First-principles data

- Cs2GeSb2 (#15): r2SCAN+rVV10 formation energy -0.46 eV per atom
- V3NbC2As2 (#156): r2SCAN nearest neighbours (V–C) 2.08 Å, nearest neighbours (Nb–C) 2.20 Å, nearest neighbours (V–As) 2.53 Å
- chromium tetraboride (CrB4) (#58): r2SCAN rms displacement at 298 K (Cr, a) 0.041 Å, rms displacement at 298 K (Cr, b) 0.037 Å, rms displacement at 298 K (Cr, c) 0.043 Å, rms displacement at 298 K (B, a) 0.061 Å, rms displacement at 298 K (B, b) 0.055 Å, rms displacement at 298 K (B, c) 0.060 Å
- Y2Ag2TeSe3 (Cm): PBEsol longitudinal speed of sound in a polycrystal 3.748 km/s, transverse speed of sound in a polycrystal 2.026 km/s, elastic Debye temperature 231.5 K
- PtCo5 (#65): PBEsol+SOC density of states within about 0.2 eV of the Fermi level 1.179 states/eV per atom, largest spin moment on one atom 1.703 μB, largest orbital moment on one atom, in size 0.078 μB
- Mo4W5Ta (#123): r2SCAN-L reflectance at 589 nm 57.14 %, refractive index at 589 nm 3.815, extinction coefficient at 589 nm 3.524, refractive index at 193 nm 1.060, extinction coefficient at 193 nm 3.175
- ScAsS3 (#62): r2SCAN+rVV10 mean Bader basin volume (Sc) 10.0 Å³, mean Bader basin volume (As) 19.4 Å³, mean Bader basin volume (S) 27.2 Å³
- Rh3TiHf2 (#164): r2SCAN field gradient Vzz (Hf) 0.43 ×10²¹ V/m², field gradient's asymmetry (Hf) 0.00, quadrupole coupling size (Hf) 35.4 MHz, highest NQR line (Hf) 7.58 MHz, field gradient Vzz (Ti) -0.03 ×10²¹ V/m²
- BiTlTeSe (#160): r2SCAN+rVV10 calculated band gap 0.52 eV
- tetragonal double perovskite WCdSr2O6: r2SCAN electron mass (in the ab plane) 3.9 m_e, electron mass (along c) 2.5 m_e
- In3Ga4AlN8 (Pm), neutral Al-on-Ga antisite (site 2 of 4), 32-atom cell, from the pure elements: HSE06 (remark: doubtful: it includes the strain energy of another functional's geometry) formation energy -1.67 eV
- (112) Sn2Ba3O7 surface (#139), outermost layer half a plane of BaO, subsurface Sn, from the bulk band edges: r2SCAN surface ionization energy 5.37 eV
- ZnB4O7 (Cmcm): r2SCAN mean electron effective mass 0.68 electron masses
- TaLi5O5 (#12), interstitial Ta (Ta_i): r2SCAN with HSE06 band edges (remark: further charges may be stable) zero phonon line (hole capture at charge +3) 3.50 eV, relaxation energy (hole capture at charge +3) 1.45 eV, mean phonon energy (hole capture at charge +3) 55 meV, lower bound on the Huang Rhys factor (hole capture at charge +3) 26.1, classical barrier to nonradiative capture (hole capture at charge +3) 0.73 eV, emission peak if radiative (hole capture at charge +3) 2.06 eV
- Cu2K3RbP2 (#6): r2SCAN+rVV10 hole mass (along b) 3.1 m_e, hole mass (at 4° from [101]) 3.3 m_e, hole mass (at 7° from [10−1]) 7.5 m_e
- ZnAg5Ca6 (#65): r2SCAN resistivity times mean free path along worst axis 11.2 ×10⁻¹⁶ Ω m²
- Al2FeMn (#47): r2SCAN field gradient Vzz (Al) -0.57 ×10²¹ V/m², field gradient's asymmetry (Al) 0.02, quadrupole coupling size (Al) 2.01 MHz, highest NQR line (Al) 0.604 MHz
- CaHF (P4/nmm): PBEsol formation energy -2.27 eV per atom
- Ca3SnSe4 (P4/mmm): r2SCAN+rVV10 energy above hull 22 meV/atom, cohesive energy 4.47 eV/atom, density 4.40 g/cm³, formation energy with spin-orbit coupling -1.846 eV/atom
- TiMg (#129): r2SCAN field gradient Vzz (Mg) -0.90 ×10²¹ V/m², field gradient's asymmetry (Mg) 0.00, quadrupole coupling size (Mg) 4.31 MHz, highest NQR line (Mg) 1.29 MHz, field gradient Vzz (Ti) -0.64 ×10²¹ V/m², field gradient's asymmetry (Ti) 0.00
- a-ZnSnO (atomic ratio Zn:Sn:O = 20:20:60): r2SCAN+rVV10 (remark: a learned potential made the glass) mean Born charge (O) -2.08 e, mean Born charge (Sn) 4.04 e, mean Born charge (Zn) 2.20 e
- BeO(10-10)/CdBr2(0001) [4H polytype] interface: r2SCAN+rVV10 work of separation 0.26 J/m², shortest distance across 3.09 Å, interface dipole 0.22 eV
- Rb2Mn3Br8 (R-3m): r2SCAN+U+rVV10 energy above hull 46 meV/atom, density 3.80 g/cm³
- TlRbO2 (#166), p-type carriers: HSE06 + SOC Seebeck coefficient at 900 K (doping 1e+18 per cm³) 895 μV/K, Seebeck coefficient at 900 K (doping 1e+19 per cm³) 697 μV/K, Seebeck coefficient at 900 K (doping 1e+20 per cm³) 498 μV/K, Seebeck coefficient at 900 K (doping 1e+21 per cm³) 301 μV/K